Computed values

orthorhombic ZrMnP (#62) by r2SCAN meta-GGA -> √⟨u_a²⟩ of P at 298 K 0.060 Å, P rms displacement from equilibrium along b, ⟨u_b²⟩^(1/2), at 298 K 0.058 Å, P c-axis RMS displacement at 298 K 0.068 Å
monoclinic Ba2CuGaS4 (#11) by r2SCAN meta-GGA -> √⟨u_a²⟩ of Ga at 298 K 0.090 Å, Ga rms displacement from equilibrium along b, ⟨u_b²⟩^(1/2), at 298 K 0.096 Å, Ga c-axis RMS displacement at 298 K 0.091 Å, √⟨u_a²⟩ of S at 298 K 0.105 Å, S rms displacement from equilibrium along b, ⟨u_b²⟩^(1/2), at 298 K 0.135 Å, S c-axis RMS displacement at 298 K 0.101 Å
TbCrO3 (Pnma) by r2SCAN+U -> √⟨u_a²⟩ of O at 298 K 0.069 Å, O rms displacement from equilibrium along b, ⟨u_b²⟩^(1/2), at 298 K 0.072 Å, O c-axis RMS displacement at 298 K 0.070 Å
hexagonal Zr5Pb3O (#193) by r2SCAN meta-GGA -> Zr c-axis RMS displacement at 298 K 0.087 Å, rms thermal displacement of Zr atoms normal to the c axis at 298 K 0.077 Å, Pb c-axis RMS displacement at 298 K 0.081 Å, rms thermal displacement of Pb atoms normal to the c axis at 298 K 0.070 Å, O c-axis RMS displacement at 298 K 0.097 Å, rms thermal displacement of O atoms normal to the c axis at 298 K 0.110 Å